DFT results

[PBEsol] Hf1 Mo1 Zr1 in I4mm: conventional cell volume (6 atoms) = 115.7 Å³
[rVV10] Ca1 Cl1 I1 in C2/m: unit cell volume = 816.1 Å³, number of atoms in the cell = 24
[HSE06] Hf2 Ir1 in I4/mcm: conventional cell volume (Z = 4) = 240.0 Å³
[PBEsol] LiTaO3 in Cmcm: cell volume (Z = 4) = 279.5 Å³
[r²SCAN+rVV10] CaFeO2Br in Cmcm: volume of the conventional unit cell = 318.6 Å³, number of atoms in the cell = 20
[MS-PBEl] As3 B2 Ga1 in Imm2: unit cell volume = 198.0 Å³, number of formula units Z = 2, volume per atom = 16.50 Å³
[LDA] YSnSb2 in P4/mmm: unit-cell volume (4 atoms) = 113.3 Å³
[r2SCAN] SrCoSi3 in I4mm: cell volume V (10 atoms) = 167.8 Å³
[PET-MAD-S 1.6 (machine-learned potential)] Cd4 Hg1 Se1 Te4 in Cm: cell volume V = 679.9 Å³, number of formula units Z = 2, volume per atom = 33.99 Å³
[HSE06] I4 Pb1 Rb2 in C2/m: unit cell volume (14 atoms) = 664.9 Å³, volume per atom = 47.49 Å³
[r2SCAN] Al1 Fe8 Sc3 in R3m: unit cell volume (hexagonal axes) = 510.5 Å³, number of atoms in the cell = 36
[r2SCAN] MgPd4Zn2Ga in Cmmm: unit cell volume = 693.5 Å³, number of formula units Z = 6, volume per atom = 14.45 Å³
[PBEsol] V3 W1 Zr2 in R-3m: cell volume (hexagonal axes, Z = 3) = 296.9 Å³
[r²SCAN+D3(BJ)] SiS2 in Pa-3: unit-cell volume = 184.3 Å³, number of formula units Z = 4
[r2SCAN] CmPdAl in P-62m: cell volume = 184.0 Å³, number of atoms in the cell = 9, volume per atom = 20.44 Å³
[r2SCAN] ordered Cd0.5Mg0.5Se0.25Te0.75 in R3m: unit cell volume (hexagonal axes, 24 atoms) = 783.8 Å³, volume per atom = 32.66 Å³